| compound | symmetry | method | Raman efficiency of the strongest peak [×10⁻⁹ per cm per sr] | sum of the scattering efficiencies of all Raman lines [×10⁻⁹ per cm per sr] |
|---|---|---|---|---|
| B2 NiAl | Pm-3m | r²SCAN | 0 | 0 |